Crystal, Space group, measured, Method, Remark, Debye temperature ΘD from the average sound velocity [K]
ZnPt2Si2, "C2/m, #12", -, r2SCAN, -, 326.4
BaCuZn2, R-3m, -, MACE-MPA-0 (machine-learned potential), -, 211.0
Sn2GeSeS2, "Cm, #8", -, PET-MAD-S 1.6 (machine-learned potential), doubtful: it relaxed to a cell whose proportions differ from the given one's by over 8%, 197.9
SnPt4Ti4Si3, "I-42m, #121", -, PBEsol, -, 354.0
TlCs3F4, "R3m, #160", -, PBEsol, -, 142.0
Al2ScRhS6, "R-3, #148", -, PET-OMat-S (machine-learned potential), -, 456.0
LuBaTe2Br, "P4/mmm, #123", -, WC, -, 191.4
PtAs2, "C2/c, #15", PtAs2 (Pa-3): Debye temperature = 325 K (approximate), LDA, -, 292.6